Calculated properties

Formula, Space group, Method, Remark, Result
rock-salt lead monoselenide, Fm-3m, PBE, -, unit-cell volume 240.2 Å³; number of atoms in the cell 8
La6N4SeS, C2/m, LDA, -, unit-cell volume (24 atoms) 487.5 Å³
Rb3CrO3F3, R3, HISS, -, "unit cell volume (hexagonal axes, 30 atoms) 538.3 Å³"
BaAg2SiTe4, I-42m, r2SCAN+rVV10, -, cell volume V 503.8 Å³; number of formula units Z 2
Hg2Cl, I4/mmm, r2SCAN+rVV10, -, volume of the conventional unit cell (Z = 4) 319.6 Å³
tellurium disulfide, C2, rVV10, doubtful: it relaxed to a cell whose proportions differ from the given one's by over 8%, volume of the unit cell 161.2 Å³; number of formula units Z 2
KSr2AsI2, P-6m2, PET-MAD-S 1.6 (machine-learned potential), -, unit cell volume (6 atoms) 228.6 Å³
La2CuGe, Fm-3m, mBEEF, -, unit-cell volume 399.6 Å³; number of atoms in the cell 16; volume per atom 24.98 Å³
γ-Ca2SiO4, Pnma, PBEsol, -, cell volume (28 atoms) 382.0 Å³; volume per atom 13.64 Å³
L11 NiCu, -, vdW-DF-cx, -, cell volume (hexagonal axes) 65.17 Å³; number of atoms in the cell 6
PbGeSi, P-3m1, r²SCAN, -, cell volume 160.2 Å³; number of atoms in the cell 6
Rb2LiCu5Se6, P-4m2, r²SCAN, -, cell volume (Z = 1) 317.9 Å³
orthorhombic lanthanum orthotantalate, -, r²SCAN, -, volume of the unit cell (Z = 4) 328.6 Å³; volume per atom 13.69 Å³
BiSeCl, P63mc, LDA, -, unit cell volume (6 atoms) 166.8 Å³; volume per atom 27.81 Å³
NaVN2, I-42d, HSEsol, -, cell volume (Z = 4) 209.6 Å³
Lu2MnCo2, Immm, MACE-MPA-0 (machine-learned potential), -, cell volume V (Z = 2) 170.5 Å³
ZrFe2H4, I4_1/a, r²SCAN, -, volume of the unit cell (Z = 4) 222.9 Å³
MgTiPt6, P4/mmm, rev-vdW-DF2, -, conventional cell volume (8 atoms) 122.0 Å³
LiCuMg2Te3, Cmcm, r²SCAN, -, conventional cell volume 838.6 Å³; number of atoms in the cell 28
Fr2CsScF6, I4/m, r2SCAN+SOC, -, volume of the conventional unit cell 450.9 Å³; number of formula units Z 2
Ag5Cu, P-3m1, PBEsol, -, volume of the conventional unit cell (6 atoms) 95.16 Å³
Pt3Si, Pm-3m, r²SCAN, -, conventional cell volume 58.40 Å³; number of formula units Z 1; volume per atom 14.60 Å³
MgBi2O6, P4_2/mnm, PBEsol, -, volume of the conventional unit cell 230.8 Å³; number of atoms in the cell 18
HfSi2CGe2, Imm2, PBEsol, -, cell volume V 219.6 Å³; number of atoms in the cell 12
KEuPSe4, P21/m, PBEsol, -, cell volume V 393.4 Å³; number of formula units Z 2; volume per atom 28.10 Å³
Rb13O7, Imm2, r²SCAN, -, unit cell volume (40 atoms) 1065 Å³
hafnium tritelluride, P2_1/m, r2SCAN+rVV10, -, unit cell volume 232.9 Å³; number of formula units Z 2; volume per atom 29.11 Å³
CdPbGeO4, Pmc21, SCAN+rVV10, -, cell volume V (Z = 2) 192.7 Å³; volume per atom 13.76 Å³
thallium indium telluride, R-3m, r²SCAN, -, cell volume V (hexagonal axes) 393.8 Å³; number of formula units Z 3
YAgIn5, P4/mmm, PBEsol, -, unit cell volume (7 atoms) 166.9 Å³
In2TiCl6, P-3m1, r2SCAN+rVV10, -, conventional cell volume (9 atoms) 227.0 Å³; volume per atom 25.23 Å³
Cs2LiGdCl6, Fm-3m, r2SCAN+rVV10, -, volume of the conventional unit cell 1136 Å³; number of atoms in the cell 40